Formula & Space group & Functional & Result \\
\hline
As$_{2}$Mn$_{3}$O$_{8}$ & No. 14 & HSE06 & theoretical least direct gap 3.52 eV; density 4.29 g/cm³; energy above competing phases -19 meV/atom \\
Ag2MnP2S6 & C2/c & r²SCAN+rVV10 & theoretical least direct gap 2.26 eV \\